{"formula": "monoclinic Sr2ZrSnO6 (strontium zirconium tin oxide)", "sg": "P2_1/c", "xc": "r2SCAN", "rms displacement along one axis at 298 K (Sr) [Å]": 0.085, "rms displacement along one axis at 298 K (Zr) [Å]": 0.056, "rms displacement along one axis at 298 K (Sn) [Å]": 0.052, "rms displacement along one axis at 298 K (O) [Å]": 0.087}